DFT results

spinel MgGa2O4 was studied in GFN1-xTB (tight binding), where its volume of the conventional unit cell (56 atoms) equals 617.5 Å³ and its volume per atom equals 11.03 Å³.
Ge2Bi2Te5 [P1] was studied in DFT-PBEsol, where its volume of the conventional unit cell (9 atoms) equals 281.9 Å³.
Within vdW-DF-C09, HgZnSeTe [R3m] is found to have a volume of the conventional unit cell (hexagonal axes) of 353.0 Å³ and a number of atoms in the cell of 12.
Within MACE-MPA-0 (machine-learned potential), CsLiOsO4 [I-4] is found to have a volume of the conventional unit cell (Z = 2) of 299.3 Å³ and a volume per atom of 21.38 Å³.
Within HSE06+D3(BJ), ZrTaS4 [Cm] is found to have a volume of the conventional unit cell (12 atoms) of 235.5 Å³.
open-framework Si (Si24) [Cmcm] was studied in Tersoff (force field), where its volume of the conventional unit cell (24 atoms) equals 527.6 Å³.
Within DFT (LDA), ZnTe [P-3m1] is found to have a volume of the conventional unit cell (Z = 2) of 100.8 Å³.
Within DFT-r2SCAN, BaAl4 [I4/mmm] is found to have a volume of the conventional unit cell of 236.0 Å³ and a number of atoms in the cell of 10.
Within PET-OMAD-S (machine-learned potential), Ti3VC2N2 [R-3m] is found to have a volume of the conventional unit cell (hexagonal axes, Z = 3) of 222.6 Å³.
Within DFT-r2SCAN, Li5Ti3Ge2B5O20 [C2] is found to have a volume of the conventional unit cell of 729.4 Å³ and a number of atoms in the cell of 70.
Pd2RhSe4 [P-1] was studied in DFT-r2SCAN, where its volume of the conventional unit cell equals 136.2 Å³, its number of formula units Z equals 1 and its volume per atom equals 19.45 Å³.
FeAl [Pm-3m] was studied in MACE-MPA-0 (a learned potential that was trained on PBE), at its own relaxed structure and not DFT's, where its volume of the conventional unit cell (Z = 1) equals 23.34 Å³.
Sr2ScO3Cl [P4/nmm] was studied in SevenNet-l3i5+D3(BJ) (machine-learned potential), where its volume of the conventional unit cell equals 234.7 Å³ and its number of atoms in the cell equals 14.
CdAl2Se4 [Fd-3m] was studied in DFT-r2SCAN, where its volume of the conventional unit cell equals 1282 Å³ and its number of atoms in the cell equals 56.
Within DFT-PBEsol, IrCo5 [Cmmm] is found to have a volume of the conventional unit cell of 132.4 Å³ and a number of atoms in the cell of 12.
Ru2AgCu3 [Amm2] was studied in r2SCAN+rVV10, where its volume of the conventional unit cell equals 158.7 Å³, its number of formula units Z equals 2 and its volume per atom equals 13.22 Å³.